First-principles data

LiVF3 [R3c]
functional: r2SCAN meta-GGA
remark: the magnetic order is undecided
total spin moment: 3.0 μB/formula unit